{"compound": "Cu4TiTe4", "space_group": "I-42m", "system": "at 2 GPa", "method": "DFT-r2SCAN", "mean atomic volume [Å³ per atom]": 23.0}
{"compound": "AgAlGe2O6", "space_group": "C2/c", "system": "Si_Al", "method": "r²SCAN with HSE06 band edges", "remark": "further charges may be stable", "(+/−) defect level above the top of the valence band [eV]": 2.88}
{"compound": "PmAg3Te3", "space_group": "R-3", "method": "r²SCAN+rVV10", "mean atomic volume [Å³ per atom]": 27.6}
{"compound": "Zr3NiIr2Zn2Ga", "space_group": "Amm2", "method": "DFT-r2SCAN", "bare conduction-electron plasma energy Ep [eV]": 3.38, "minimum Drude plasma frequency over polarization directions [eV]": 2.55, "ħω of the lowest plasmon [eV]": 15.45, "percentage of solar radiation absorbed by an opaque slab [%]": 42, "visible light transmission (VLT) through a 10 nm film [%]": 19, "width of the hyperbolic region [eV]": 0.00}
{"compound": "C20H14N2", "space_group": "P-1", "method": "r²SCAN+rVV10", "stiffness matrix element C24 [GPa]": 9.9, "stiffness matrix element C25 [GPa]": 10.5, "stiffness matrix element C26 [GPa]": 15.2, "stiffness matrix element C34 [GPa]": -0.3, "stiffness matrix element C35 [GPa]": -1.2, "stiffness matrix element C36 [GPa]": 0.4}
{"compound": "hexagonal InGaO3(11-20)/kesterite Cu2ZnGeTe4(100)", "method": "r²SCAN+rVV10 with HSE06 band edges", "valence-band edge of the film above that of the substrate [eV]": -2.75, "conduction-band edge of the film above that of the substrate [eV]": 0.16}
{"compound": "Ca3Hf2O7", "space_group": "Ccce", "method": "G0W0 with spin-orbit coupling", "calculated band gap Eg [eV]": 6.18}
{"compound": "LiLa2IrO6", "space_group": "P21/c", "method": "r²SCAN shifted to the HSE06 gap", "calculated absorption onset relative to the band gap [eV]": 0.06, "lowest photon energy with direct absorption coefficient α_dir ≥ 10 μm⁻¹ [eV]": 1.70, "linear absorption coefficient (direct transitions, 589 nm) [per μm]": 20, "maximum theoretical PV efficiency for a 0.5-micrometer-thick absorber (direct absorption only) [%]": 26.0}
{"compound": "LaKF4", "space_group": "P4/mmm", "method": "HSE06+BSE", "remark": "doubtful", "median photon energy of the optical transitions [eV]": 11.83}
{"compound": "WCl6", "space_group": "R-3", "system": "+2.25% shear strain between [1-100] and [11-20]", "method": "HSE06+D3", "average nearest-neighbor distance [Å]": 2.280, "shortest Cl–neighbor distance in the first coordination shell [Å]": 2.279, "longest center-to-vertex distance in the Cl coordination polyhedron [Å]": 2.280}
{"compound": "CsAsF6 (cesium hexafluoroarsenate)", "space_group": "R-3", "method": "diffusion Monte Carlo on cohesion (with LDA's fixed nodes)", "E_coh (DMC) [eV atom⁻¹]": 3.83}
{"compound": "Na2ZnCl2F2", "space_group": "C2/m", "method": "DFT-r2SCAN", "calculated band gap Eg [eV]": 5.10}
{"compound": "tavorite LiNiSO4F", "system": "O_i (q = 0), supercell of 32 atoms", "method": "ωB97X", "calculated width of the largest electronic gap close to EF [eV]": 9.947, "calculated HOMO-LUMO gap [eV]": 9.947, "total spin moment per cell [μB]": 0.000, "highest spin moment of any atom [μB]": 1.789}
{"compound": "Ag3ScZrTe5", "space_group": "P-1", "method": "r²SCAN+rVV10", "ρ [g/cc]": 6.83, "energy relative to the most stable decomposition products [meV/atom]": 20, "cohesive energy (E_coh) [eV atom⁻¹]": 3.92, "DOS at EF [per eV per atom]": 0.02}
{"compound": "Sr3MgMn2O7", "space_group": "Pmm2", "method": "DFT-HSE06", "calculated band gap Eg [eV]": 0.00}
{"compound": "Zr2Fe3Ga", "space_group": "P63/mmc", "method": "DFT-r2SCAN", "magnetic moment [μB/atom]": 0.00}